DFT results

r2SCAN predicts that Sr2PtCmO6 [P21/c, #14] has a mean Bader charge on strontium atoms of 1.62 e, a mean Bader charge on platinum atoms of 1.72 e, a mean net atomic charge of curium from Bader analysis of 2.15 e and a mean Bader charge on oxygen atoms of -1.19 e.
r2SCAN predicts that RhSc3Si3 [Pnma, #62] has a total magnetic moment per atom of 0.0 Bohr magnetons per atom.
HSE06 + spin-orbit coupling gives Sn2CdBeP4 [I-4, #82] an intrinsic a-axis thermopower at 900 K of -246 μV K⁻¹ and a Seebeck coefficient Sc of the undoped material at 900 K of 206 μV K⁻¹.
r2SCAN predicts that Al2Ga2La [P4/nmm, #129] has an unscreened Drude ħω_p of 4.43 eV, an unscreened plasma energy (minimum over polarisation directions) of 3.95 eV, a lowest plasmon excitation energy of 13.53 eV, a plasmonic quality factor −ε1/ε2 at 633 nm of 0.14, a solar absorptance αs (opaque) of 35 % and a daylight transmittance of a 10 nm film of 17 %.
r2SCAN+rVV10 predicts that Nb3Te4(10-10)/ferroelectric orthorhombic ZrO2(100) has a shortest interfacial contact distance of 2.06 Å and an interfacial dipole of -1.03 eV.
r2SCAN gives GaHoCaO4 [Pnma, #62] a bulk modulus B0 of 133 GPa.
r2SCAN + spin-orbit coupling predicts that holes in NbRhGe [F-43m] (remark: The undoped crystal's own electrons and holes change the coefficient by 10 μV/K or more up to 10¹⁹ per cm³ at 900 K, and the second set's often at heavier doping and lower temperature too. Those values hang on the gap, and on giving electrons and holes the same relaxation time. HSE06 gives these bands a gap of 1.33 eV) has a peak thermoelectric power factor per relaxation time at 300 K for a thermopower magnitude of 100 μV/K or more of 42 ×10¹⁰ W/(m K² s).
r2SCAN+U gives VP3O9 [P212121] a hull distance of 9 meV atom⁻¹ and a D_calc of 3.12 g/cm³.